When MnFe$_2$Ni (space group I4/mmm) (+2% biaxial strain in the (001) plane, other dimensions held) is calculated with PBEsol+DMFT, the electronic heat capacity coefficient γ is 77.24 mJ/(mol K²).
We ran r²SCAN on FeCu$_3$ (space group R-3m) and found that its energy above hull is 87 meV/atom, its cohesive energy is 4.00 eV/atom, its states at Fermi level is 0.45 per eV per atom, its unenhanced Sommerfeld coefficient is 4.24 mJ/(mol K²) and its density is 8.80 g/cm³.
We ran PBEsol on NbRuAs (space group F-43m) and found that its lowest optical phonon at the zone centre (negative if imaginary) is 202.2 cm⁻¹, its mean electronic relative permittivity is 22.28, its mean linear thermal expansion coefficient at 300 K is 5.812 10⁻⁶/K, its mean Grüneisen parameter at 300 K is 1.587, its heat capacity at constant pressure at 300 K is 69.60 J/(mol K) and its entropy at 298.15 K is 84.93 J/(mol K).
When Ti4CuAlC2 (space group P-6m2) is calculated with r²SCAN, the energy above hull is 95 meV/atom, the cohesive energy is 5.80 eV/atom, the states at Fermi level is 0.52 per eV per atom, the unenhanced Sommerfeld coefficient is 9.84 mJ/(mol K²) and the density is 4.74 g/cm³.
When Ba$_3$P$_3$I$_2$ (space group Pnma) is calculated with r2SCAN+rVV10, the energy above hull is 0.0 meV/atom, the cohesive energy is 4.05 eV/atom, the states at Fermi level is 0.17 per eV per atom, the unenhanced Sommerfeld coefficient is 3.28 mJ/(mol K²), the density is 4.54 g/cm³ and the formation energy with spin-orbit coupling is -1.518 eV/atom.
When Sc3TiPt4 (space group I4/mmm) is calculated with r²SCAN, the energy above hull is 79 meV/atom, the cohesive energy is 6.11 eV/atom, the states at Fermi level is 0.76 per eV per atom, the unenhanced Sommerfeld coefficient is 14.40 mJ/(mol K²), the density is 11.58 g/cm³ and the formation energy with spin-orbit coupling is -1.150 eV/atom.
We ran r²SCAN on MoFeP$_2$ (space group P6$_3$/mmc) and found that its energy above hull is 43 meV/atom, its cohesive energy is 4.80 eV/atom, its states at Fermi level is 0.32 per eV per atom, its unenhanced Sommerfeld coefficient is 3.04 mJ/(mol K²) and its density is 6.62 g/cm³.
When perovskite InCrO$_3$ is calculated with r2SCAN+U, the isochoric heat capacity (50 K) is 12.5 J/(mol K), the isochoric heat capacity (100 K) is 34.5 J/(mol K), the isochoric heat capacity (200 K) is 72.5 J/(mol K), the isochoric heat capacity (298 K) is 94.0 J/(mol K), the isochoric heat capacity (600 K) is 115.5 J/(mol K) and the isochoric heat capacity (1000 K) is 121.0 J/(mol K).
We ran r²SCAN on CuCrIrO6 (space group P-31c) and found that its energy above hull is 154 meV/atom, its cohesive energy is 4.63 eV/atom, its states at Fermi level is 0.17 per eV per atom, its unenhanced Sommerfeld coefficient is 3.69 mJ/(mol K²), its density is 7.31 g/cm³ and its formation energy with spin-orbit coupling is -1.137 eV/atom.
When AuSn4 with Pd on 1 of 4 Au sites and Sb on 5 of 16 Sn sites is calculated with r²SCAN (remark: it fails the test of stability), the volume change on forming from the elements is -0.69 %, the heat of formation is -0.0874 eV/atom and the energy above competing phases is 0.0645 eV/atom.
We ran r²SCAN on Ba2Pt7Al12 (space group P-6) and found that its energy above hull is 36 meV/atom, its cohesive energy is 5.09 eV/atom, its states at Fermi level is 0.37 per eV per atom, its unenhanced Sommerfeld coefficient is 18.3 mJ/(mol K²), its density is 8.72 g/cm³ and its formation energy with spin-orbit coupling is -0.935 eV/atom.
When CdSeO3 (space group Pnma) is calculated with r²SCAN, the vibrational entropy (50 K) is 11.5 J/(mol K), the vibrational entropy (100 K) is 37.5 J/(mol K), the vibrational entropy (200 K) is 83.5 J/(mol K), the vibrational entropy (298 K) is 120.0 J/(mol K), the vibrational entropy (600 K) is 195.5 J/(mol K) and the vibrational entropy (1000 K) is 256.5 J/(mol K). In experiments on CdSeO3 (phase not stated), the standard entropy is 34 cal/(mol K) (298 K).
We ran r²SCAN on Zr3Ni20B6 (space group Fm-3m) and found that its energy above hull is 0.0 meV/atom, its cohesive energy is 5.50 eV/atom, its states at Fermi level is 0.65 per eV per atom, its unenhanced Sommerfeld coefficient is 44.7 mJ/(mol K²) and its density is 8.44 g/cm³.
When Ni$_8$Si (space group I4/mmm) is calculated with PBEsol+DMFT, the electronic heat capacity coefficient γ is 72.531 mJ/(mol K²).
We ran r2SCAN+rVV10 on Sr$_2$AuAs$_2$ (space group C2/m) and found that its energy above hull is 80 meV/atom, its cohesive energy is 3.84 eV/atom, its states at Fermi level is 0.05 per eV per atom, its unenhanced Sommerfeld coefficient is 0.55 mJ/(mol K²), its density is 6.61 g/cm³ and its formation energy with spin-orbit coupling is -1.075 eV/atom.
We ran PBEsol+DMFT on Co$_6$CdHg$_2$Si$_3$ (space group Cmmm) and found that its electronic heat capacity coefficient γ is 24.05 mJ/(mol K²).